Simulation summary

Q: What does r2SCAN give for Ga₂GeO₄ (space group Ama2, No. 40)?
A: The Pugh's ratio B/G is 1.94, the longitudinal speed of sound is 4.44 km s⁻¹, the v_t is 2.45 km s⁻¹, the average speed of sound is 2.73 km s⁻¹, the θ_D is 332 K and the glass limit of κ_lat is 0.87 W/(m·K).